Simulation summary

formula & symmetry & functional & shear modulus [GPa] & Young's modulus [GPa] \\
\hline
cubic LaPd$_{3}$S$_{4}$ & Pm$\bar{3}$n, no. 223 & DFT (r2SCAN) & 35 & 95 \\
rhombohedral NaInS$_{2}$ & R$\bar{3}$m, no. 166 & DFT (r2SCAN) & 33 & 82 \\